Calculated properties

Compound  Space group  Functional  Result
MgSb2Se4  Fd-3m, no. 227  r²SCAN+rVV10  volume of the unit cell 1566 Å³; number of formula units Z 8
GeSi2  C2/m  GGA-PBEsol  cell volume V (12 atoms) 250.3 Å³
Hf5S2Se8  C2/m, no. 12  r²SCAN+rVV10  unit cell volume 741.5 Å³; number of formula units Z 2
TiTaW2Mo4  P4/mmm, no. 123  GGA-PBEsol  conventional cell volume 124.9 Å³; number of atoms in the cell 8
TaGe  P63/mmc, no. 194  GGA-PBEsol  unit cell volume 65.98 Å³; number of atoms in the cell 4
ZrTi3O8  C222, no. 21  r2SCAN meta-GGA  unit cell volume 291.1 Å³; number of formula units Z 2
Ba2Hg6ScCr3Os4O24  R-3, no. 148  r²SCAN+rVV10  unit-cell volume (hexagonal axes) 1417 Å³; number of atoms in the cell 120; volume per atom 11.81 Å³
CeUO4  R-3m, no. 166  r²SCAN+U  unit cell volume (hexagonal axes) 247.3 Å³; number of atoms in the cell 18; volume per atom 13.74 Å³
Y2Sc5AlN8  C222  GGA-PBEsol  unit cell volume 375.0 Å³; number of atoms in the cell 32
PtRhNiAl3  P4mm  r2SCAN meta-GGA  unit cell volume (6 atoms) 78.81 Å³
CaMgCd2O4  Pmn21  r2SCAN meta-GGA  volume of the unit cell (16 atoms) 243.7 Å³
LiBaTmCl6  P-31c, no. 163  r²SCAN+rVV10  unit-cell volume (Z = 2) 507.1 Å³
LaSnPd2  P4/mmm, no. 123  PET-MAD-S 1.6 (machine-learned potential)  volume of the unit cell 85.78 Å³; number of formula units Z 1
Mo2TaW2N5  P3m1, no. 156  DFT-LDA  unit cell volume 99.57 Å³; number of atoms in the cell 10
BaFe4O7  P63/m, no. 176  r2SCAN meta-GGA  conventional cell volume 314.9 Å³; number of atoms in the cell 24
Al2Se2S3  C2/m, no. 12  rev-vdW-DF2  cell volume V (14 atoms) 314.6 Å³
Ga2CO  R3m, no. 160  MACE-MPA-0 (machine-learned potential)  cell volume (hexagonal axes) 151.8 Å³; number of atoms in the cell 12; volume per atom 12.65 Å³
C2H6Zn  P21/c, no. 14  r²SCAN+rVV10  unit-cell volume (Z = 2) 162.5 Å³; volume per atom 9.028 Å³
GeSi3C3Sn  Pm, no. 6  GGA-PBE  unit cell volume (Z = 1) 125.8 Å³
RbGaAsH  P3m1, no. 156  GGA-PBEsol  unit cell volume (Z = 1) 89.02 Å³
La3YSn4  Cm, no. 8  MACE-MPA-0 (machine-learned potential)  unit cell volume 498.8 Å³; number of formula units Z 2
chalcopyrite GaAlAs2  I-42d, no. 122  r2SCAN meta-GGA  unit cell volume 365.1 Å³; number of formula units Z 4
In6GaAlN8  P3m1, no. 156  GFN1-xTB (tight binding)  unit cell volume 255.9 Å³; number of atoms in the cell 16; volume per atom 16.00 Å³
CaCdZnS3  P3m1, no. 156  MACE-MPA-0 (machine-learned potential)  unit cell volume (6 atoms) 155.6 Å³; volume per atom 25.93 Å³